DFT results

| compound | space group | functional | remark | ΔE vs. C2 order [meV per atom] |
|---|---|---|---|---|
| AlCl6Co | C2/c | SevenNet-l3i5 (machine-learned potential) | doubtful: it includes the strain energy of another functional's geometry | -8.107 |